AgBiCl$_4$ (No. 15) by r2SCAN+rVV10 shifted to the HSE06 gap => energy at which direct absorption first reaches 1 per micrometre 4.24 eV, computed onset–gap separation (E$_{onset}$ − E$_{gap}$) 0.07 eV, energy at which direct absorption first reaches 10 per micrometre 4.36 eV, linear absorption coefficient (direct transitions, 589 nm) 0.00 per μm, ideal PCE at 0.5 μm absorber thickness (direct transitions only) 0.0 %